Computed values

crystal & symmetry & functional & volume of the unit cell [Å³] & number of formula units Z \\
\hline
W$_2$S$_3$Se & P3m1, #156 & GFN1-xTB (tight binding) & 104.6 & 1 \\